formula  space group  method  remark  result
orthorhombic ORhZr<sub>3</sub>  No. 63  Boltzmann equation in r2SCAN+rVV10  without scattering by electrons; metallic, and in good metals electrons carry most of the heat; the lattice part leaves out scattering by electrons, so may be too high  ratio of the best direction's lattice thermal conductivity to the worst's at 300 K by the Boltzmann equation in r2SCAN 1.47; lattice thermal conductivity in its worst direction at 300 K by the Boltzmann equation in r2SCAN 3.69 W/(m K); mean lattice thermal conductivity in r2SCAN with dispersion forces at 300 K 4.7 W/(m K)
monoclinic Mg<sub>2</sub>Te<sub>3</sub>Zn  No. 9  Boltzmann equation in r2SCAN+rVV10  -  ratio of the best direction's lattice thermal conductivity to the worst's at 300 K by the Boltzmann equation in r2SCAN 1.13; lattice thermal conductivity in r2SCAN with dispersion forces at 300 K in the worst direction 9.40 W/(m K); mean width of the phonons, as a share of their frequency, at 300 K by the Boltzmann equation in r2SCAN 0.94 %; mean lattice thermal conductivity at 300 K by the Boltzmann equation in r2SCAN 9.98 W/(m K)
Sm5Pt2Te2  Cmce  Boltzmann equation in r2SCAN  without scattering by electrons; metallic, and in good metals electrons carry most of the heat; the lattice part leaves out scattering by electrons, so may be too high  ratio of the best direction's lattice thermal conductivity to the worst's at 300 K by the Boltzmann equation in r2SCAN 1.10; lattice thermal conductivity in its worst direction at 300 K by the Boltzmann equation in r2SCAN 0.76 W/(m K); mean lattice thermal conductivity in r2SCAN at 300 K 0.80 W/(m K)
monoclinic CrH<sub>2</sub>O<sub>4</sub>V  No. 14  Boltzmann equation in r2SCAN+rVV10  without scattering by spins  ratio of the best direction's lattice thermal conductivity to the worst's at 300 K by the Boltzmann equation in r2SCAN 1.05; lattice thermal conductivity in r2SCAN with dispersion forces at 300 K in the worst direction 27.1 W/(m K); mean lattice thermal conductivity at 300 K by the Boltzmann equation in r2SCAN 27.57 W/(m K)